Crystal & Theory & Remark & Vibrational entropy at 300 K [k_B per atom] & Zero-point energy [meV/atom] \\
\hline
amorphous TeSe & r2SCAN+rVV10 & a learned potential made the glass & 5.85 & 19.4 \\
amorphous Hf87Si13 oxynitride with 31% N & r2SCAN+rVV10 & a learned potential made the glass & 2.36 & 72.5 \\
amorphous (Zn0.76Mg0.24)O & r2SCAN+rVV10 & a learned potential made the glass & 2.66 & 60.7 \\
amorphous Se-Sb-Ge (10 at.% Sb and 7 at.% Ge, balance Se) & r2SCAN+rVV10 & a learned potential made the glass & 5.29 & 24.4 \\
amorphous indium tin silicon oxide (In0.49Sn0.37Si0.14O1.755) & r2SCAN+rVV10 & a learned potential made the glass & 2.42 & 70.3 \\
amorphous silicon magnesium oxide (Si0.64Mg0.36O1.64) & r2SCAN+rVV10 & a learned potential made the glass & 1.77 & 95.6 \\
amorphous yttrium silicon oxide (Y0.59Si0.41O1.705) & r2SCAN+rVV10 & a learned potential made the glass & 2.19 & 79.3 \\
amorphous La75Mg25 oxide & r2SCAN+rVV10 & a learned potential made the glass & 3.01 & 52.0 \\
amorphous Ge-Se-S-As (31 at.% Se, 12 at.% S and 11 at.% As, balance Ge) & r2SCAN+rVV10 & a learned potential made the glass & 4.49 & 29.8 \\
amorphous (Sn0.7Si0.3)O2 & r2SCAN+rVV10 & a learned potential made the glass & 2.19 & 79.2 \\
amorphous La37.1Hf3.2O54.9N4.8 & r2SCAN+rVV10 & a learned potential made the glass & 3.26 & 47.8 \\
amorphous B69C31 at 2.101 g/cm³ & r2SCAN+rVV10 & a learned potential made the glass & 0.902 & 126 \\